hexagonal Nd12Re5C15 (P-62m, No. 189) by r²SCAN → elastic stiffness C11 240 GPa, elastic stiffness C12 82.9 GPa, elastic stiffness C13 50.9 GPa, elastic stiffness C33 242 GPa, elastic stiffness C44 42.7 GPa
tetragonal CdBeTe2 (I-42d, No. 122), Cd_i by r2SCAN+rVV10 with HSE06 band edges → zero-phonon line (ZPL) for hole capture at q = 0 1.58 eV, structural relaxation energy after a defect of charge 0 captures a hole 0.20 eV, mean energy of the phonons coupled to hole capture by a centre of charge 0 34 meV, lower bound on the Huang–Rhys factor S for hole capture in charge state 0 5.8, crossing-point barrier for nonradiative multiphonon hole capture by the center in charge state 0 2.39 eV, emission peak energy for radiative hole capture in charge state 0 1.38 eV
monoclinic CoCrRhSe4 (Cm, No. 8) by GGA-PBEsol → density of states within about 0.2 eV of the Fermi energy 0.679 states/eV per atom, spin polarization ratio near the Fermi energy 11.49 %, max. atomic spin moment ms 2.482 μB
rhombohedral scandium(III) selenide (R-3m, No. 166) by r2SCAN+rVV10 → energy above the ground-state hull 68 meV per atom, cohesive energy Ec 5.21 eV/atom, mass density 4.50 g/cm³; vs experiment: Sc2Se3 (Fddd): cohesive energy 4.91 eV per atom (heats of formation); Sc2Se3 (Sc2S3 type, orthorhombic, Fddd): density 4.55 g/cm³ (298 K)